## intermetallic ZrAuZn4 [P6/mmm, hexagonal]
r2SCAN results
remark: metallic, and in good metals electrons carry most of the heat
B/G ratio: 2.51
longitudinal sound velocity vL: 4.34 km s⁻¹
S-wave velocity VS: 2.21 km s⁻¹
Debye-averaged speed of sound: 2.48 km s⁻¹
Debye characteristic temperature: 293 K
theoretical minimum κL: 0.77 W m⁻¹ K⁻¹

## Ba3FeO5 (barium iron oxide) [Pnma, orthorhombic]
r²SCAN+U results
B/G ratio: 2.26
longitudinal sound velocity vL: 4.27 km s⁻¹
S-wave velocity VS: 2.25 km s⁻¹
Debye-averaged speed of sound: 2.52 km s⁻¹
Debye characteristic temperature: 288 K
theoretical minimum κL: 0.72 W m⁻¹ K⁻¹

## Ba3FeSbO7 [I4mm]
r²SCAN+U results
B/G ratio: 1.80
longitudinal sound velocity vL: 5.25 km s⁻¹
S-wave velocity VS: 2.96 km s⁻¹
Debye-averaged speed of sound: 3.30 km s⁻¹
Debye characteristic temperature: 397 K
theoretical minimum κL: 1.0 W m⁻¹ K⁻¹

## Y2HfO5 (yttrium hafnium oxide) [C2/c, monoclinic]
r2SCAN results
B/G ratio: 2.47
longitudinal sound velocity vL: 6.06 km s⁻¹
S-wave velocity VS: 3.11 km s⁻¹
Debye-averaged speed of sound: 3.48 km s⁻¹
Debye characteristic temperature: 429 K
theoretical minimum κL: 1.2 W m⁻¹ K⁻¹

## Ba2AuGe (barium gold germanide) [Cmcm, orthorhombic]
r2SCAN results
remark: metallic, and in good metals electrons carry most of the heat
B/G ratio: 1.97
longitudinal sound velocity vL: 2.65 km s⁻¹
S-wave velocity VS: 1.46 km s⁻¹
Debye-averaged speed of sound: 1.62 km s⁻¹
Debye characteristic temperature: 147 K
theoretical minimum κL: 0.29 W m⁻¹ K⁻¹

## La2GaGe2 [C2/m]
r2SCAN results
remark: metallic, and in good metals electrons carry most of the heat
B/G ratio: 1.54
longitudinal sound velocity vL: 4.36 km s⁻¹
S-wave velocity VS: 2.57 km s⁻¹
Debye-averaged speed of sound: 2.85 km s⁻¹
Debye characteristic temperature: 289 K
theoretical minimum κL: 0.61 W m⁻¹ K⁻¹

## KCuZrF7 (potassium copper zirconium fluoride) [Cmcm, orthorhombic]
r2SCAN results
B/G ratio: 2.48
longitudinal sound velocity vL: 4.70 km s⁻¹
S-wave velocity VS: 2.41 km s⁻¹
Debye-averaged speed of sound: 2.70 km s⁻¹
Debye characteristic temperature: 339 K
theoretical minimum κL: 0.94 W m⁻¹ K⁻¹

## Al2MgSe3Te [P1, triclinic]
r²SCAN+rVV10 results
B/G ratio: 1.90
longitudinal sound velocity vL: 4.07 km s⁻¹
S-wave velocity VS: 2.26 km s⁻¹
Debye-averaged speed of sound: 2.52 km s⁻¹
Debye characteristic temperature: 250 K
theoretical minimum κL: 0.53 W m⁻¹ K⁻¹

## intermetallic ZrPd8 [I4/mmm, tetragonal]
r2SCAN results
remark: metallic, and in good metals electrons carry most of the heat
B/G ratio: 3.13
longitudinal sound velocity vL: 4.80 km s⁻¹
S-wave velocity VS: 2.27 km s⁻¹
Debye-averaged speed of sound: 2.55 km s⁻¹
Debye characteristic temperature: 306 K
theoretical minimum κL: 0.84 W m⁻¹ K⁻¹

## Ba6Bi2PSb [P2_1/c, monoclinic]
r²SCAN+rVV10 results
B/G ratio: 2.54
longitudinal sound velocity vL: 2.78 km s⁻¹
S-wave velocity VS: 1.41 km s⁻¹
Debye-averaged speed of sound: 1.59 km s⁻¹
Debye characteristic temperature: 132 K
theoretical minimum κL: 0.24 W m⁻¹ K⁻¹

## V6Rh5Ir [C2/m]
r2SCAN results
remark: metallic, and in good metals electrons carry most of the heat
B/G ratio: 2.18
longitudinal sound velocity vL: 6.11 km s⁻¹
S-wave velocity VS: 3.26 km s⁻¹
Debye-averaged speed of sound: 3.64 km s⁻¹
Debye characteristic temperature: 455 K
theoretical minimum κL: 1.2 W m⁻¹ K⁻¹

## Ca2Au3Si [Cm]
r2SCAN results
remark: metallic, and in good metals electrons carry most of the heat
B/G ratio: 2.43
longitudinal sound velocity vL: 3.63 km s⁻¹
S-wave velocity VS: 1.87 km s⁻¹
Debye-averaged speed of sound: 2.09 km s⁻¹
Debye characteristic temperature: 225 K
theoretical minimum κL: 0.53 W m⁻¹ K⁻¹

## intermetallic TaCoAl [P-62m, hexagonal]
r2SCAN results
remark: metallic, and in good metals electrons carry most of the heat
B/G ratio: 1.92
longitudinal sound velocity vL: 5.68 km s⁻¹
S-wave velocity VS: 3.15 km s⁻¹
Debye-averaged speed of sound: 3.51 km s⁻¹
Debye characteristic temperature: 432 K
theoretical minimum κL: 1.1 W m⁻¹ K⁻¹

## C18H18N4NiO6 [P-1, triclinic]
r²SCAN+rVV10 results
B/G ratio: 2.67
longitudinal sound velocity vL: 4.51 km s⁻¹
S-wave velocity VS: 2.25 km s⁻¹
Debye-averaged speed of sound: 2.53 km s⁻¹
Debye characteristic temperature: 359 K
theoretical minimum κL: 1.1 W m⁻¹ K⁻¹

## C4H12N14O2 [P2_1/c, monoclinic]
r²SCAN+rVV10 results
B/G ratio: 2.85
longitudinal sound velocity vL: 4.14 km s⁻¹
S-wave velocity VS: 2.03 km s⁻¹
Debye-averaged speed of sound: 2.28 km s⁻¹
Debye characteristic temperature: 330 K
theoretical minimum κL: 1.1 W m⁻¹ K⁻¹

## MoO7P2 [P2_1/c, monoclinic]
r²SCAN+U results
B/G ratio: 2.37
longitudinal sound velocity vL: 6.26 km s⁻¹
S-wave velocity VS: 3.25 km s⁻¹
Debye-averaged speed of sound: 3.64 km s⁻¹
Debye characteristic temperature: 454 K
theoretical minimum κL: 1.2 W m⁻¹ K⁻¹

## intermetallic NdCoIn5 [P4/mmm, tetragonal]
r2SCAN results
remark: metallic, and in good metals electrons carry most of the heat
B/G ratio: 1.67
longitudinal sound velocity vL: 3.91 km s⁻¹
S-wave velocity VS: 2.25 km s⁻¹
Debye-averaged speed of sound: 2.50 km s⁻¹
Debye characteristic temperature: 263 K
theoretical minimum κL: 0.58 W m⁻¹ K⁻¹

## Mn2O14Pr3Sb3 [R-3m, rhombohedral]
r²SCAN+U results
B/G ratio: 1.91
longitudinal sound velocity vL: 6.66 km s⁻¹
S-wave velocity VS: 3.70 km s⁻¹
Debye-averaged speed of sound: 4.12 km s⁻¹
Debye characteristic temperature: 519 K
theoretical minimum κL: 1.4 W m⁻¹ K⁻¹

## URu2Si2 (uranium ruthenium silicide) [I4/mmm, tetragonal]
r2SCAN results
remark: metallic, and in good metals electrons carry most of the heat
B/G ratio: 1.82
longitudinal sound velocity vL: 5.41 km s⁻¹
S-wave velocity VS: 3.05 km s⁻¹
Debye-averaged speed of sound: 3.39 km s⁻¹
Debye characteristic temperature: 396 K
theoretical minimum κL: 0.99 W m⁻¹ K⁻¹

## intermetallic CoNi2Cu [P4/mmm, tetragonal]
r2SCAN results
remark: metallic, and in good metals electrons carry most of the heat
B/G ratio: 2.30
longitudinal sound velocity vL: 5.84 km s⁻¹
S-wave velocity VS: 3.07 km s⁻¹
Debye-averaged speed of sound: 3.43 km s⁻¹
Debye characteristic temperature: 462 K
theoretical minimum κL: 1.4 W m⁻¹ K⁻¹

## intermetallic BaBe13 [Fm-3c, cubic]
r2SCAN results
remark: metallic, and in good metals electrons carry most of the heat
B/G ratio: 0.90
longitudinal sound velocity vL: 8.86 km s⁻¹
S-wave velocity VS: 5.93 km s⁻¹
Debye-averaged speed of sound: 6.48 km s⁻¹
Debye characteristic temperature: 875 K
theoretical minimum κL: 2.4 W m⁻¹ K⁻¹

## ScZr3C4 (scandium zirconium carbide) [P2/c, monoclinic]
r2SCAN results
remark: metallic, and in good metals electrons carry most of the heat
B/G ratio: 1.46
longitudinal sound velocity vL: 8.29 km s⁻¹
S-wave velocity VS: 4.97 km s⁻¹
Debye-averaged speed of sound: 5.49 km s⁻¹
Debye characteristic temperature: 696 K
theoretical minimum κL: 1.8 W m⁻¹ K⁻¹

## La4Ni3Si (lanthanum nickel silicide) [Pmm2, orthorhombic]
r2SCAN results
remark: metallic, and in good metals electrons carry most of the heat
B/G ratio: 3.57
longitudinal sound velocity vL: 3.54 km s⁻¹
S-wave velocity VS: 1.60 km s⁻¹
Debye-averaged speed of sound: 1.80 km s⁻¹
Debye characteristic temperature: 188 K
theoretical minimum κL: 0.46 W m⁻¹ K⁻¹

## intermetallic LaPd2In3 [P6/mmm, hexagonal]
r2SCAN results
remark: metallic, and in good metals electrons carry most of the heat
B/G ratio: 2.22
longitudinal sound velocity vL: 4.15 km s⁻¹
S-wave velocity VS: 2.20 km s⁻¹
Debye-averaged speed of sound: 2.46 km s⁻¹
Debye characteristic temperature: 261 K
theoretical minimum κL: 0.60 W m⁻¹ K⁻¹

## intermetallic HfTa2Ir9 [P4/mmm, tetragonal]
r2SCAN results
remark: metallic, and in good metals electrons carry most of the heat
B/G ratio: 1.60
longitudinal sound velocity vL: 5.39 km s⁻¹
S-wave velocity VS: 3.14 km s⁻¹
Debye-averaged speed of sound: 3.49 km s⁻¹
Debye characteristic temperature: 421 K
theoretical minimum κL: 1.1 W m⁻¹ K⁻¹

## TaCrP4 (tantalum chromium phosphide) [Cm, monoclinic]
r2SCAN results
remark: metallic, and in good metals electrons carry most of the heat
B/G ratio: 1.27
longitudinal sound velocity vL: 6.38 km s⁻¹
S-wave velocity VS: 3.95 km s⁻¹
Debye-averaged speed of sound: 4.36 km s⁻¹
Debye characteristic temperature: 530 K
theoretical minimum κL: 1.3 W m⁻¹ K⁻¹

## KSi (potassium silicide) [I4_1/acd, tetragonal]
r2SCAN results
B/G ratio: 1.63
longitudinal sound velocity vL: 4.30 km s⁻¹
S-wave velocity VS: 2.49 km s⁻¹
Debye-averaged speed of sound: 2.77 km s⁻¹
Debye characteristic temperature: 265 K
theoretical minimum κL: 0.53 W m⁻¹ K⁻¹

## La2Ni2In3 [C2/m]
r2SCAN results
remark: metallic, and in good metals electrons carry most of the heat
B/G ratio: 2.78
longitudinal sound velocity vL: 3.75 km s⁻¹
S-wave velocity VS: 1.85 km s⁻¹
Debye-averaged speed of sound: 2.08 km s⁻¹
Debye characteristic temperature: 219 K
theoretical minimum κL: 0.52 W m⁻¹ K⁻¹

## intermetallic Ti4V3Cr5 [Amm2, orthorhombic]
r2SCAN results
remark: metallic, and in good metals electrons carry most of the heat
B/G ratio: 3.36
longitudinal sound velocity vL: 5.50 km s⁻¹
S-wave velocity VS: 2.54 km s⁻¹
Debye-averaged speed of sound: 2.86 km s⁻¹
Debye characteristic temperature: 355 K
theoretical minimum κL: 1.0 W m⁻¹ K⁻¹

## Tl2TeCl6 [Fm-3m]
r²SCAN+rVV10 results
B/G ratio: 2.18
longitudinal sound velocity vL: 2.72 km s⁻¹
S-wave velocity VS: 1.45 km s⁻¹
Debye-averaged speed of sound: 1.62 km s⁻¹
Debye characteristic temperature: 159 K
theoretical minimum κL: 0.34 W m⁻¹ K⁻¹

## In3Te (indium telluride) [Imma, orthorhombic]
r²SCAN+rVV10 results
remark: metallic, and in good metals electrons carry most of the heat
B/G ratio: 4.20
longitudinal sound velocity vL: 2.65 km s⁻¹
S-wave velocity VS: 1.13 km s⁻¹
Debye-averaged speed of sound: 1.27 km s⁻¹
Debye characteristic temperature: 124 K
theoretical minimum κL: 0.29 W m⁻¹ K⁻¹

## intermetallic Mg6RhIn [R-3m, rhombohedral]
r2SCAN results
remark: metallic, and in good metals electrons carry most of the heat
B/G ratio: 3.27
longitudinal sound velocity vL: 4.60 km s⁻¹
S-wave velocity VS: 2.14 km s⁻¹
Debye-averaged speed of sound: 2.41 km s⁻¹
Debye characteristic temperature: 268 K
theoretical minimum κL: 0.69 W m⁻¹ K⁻¹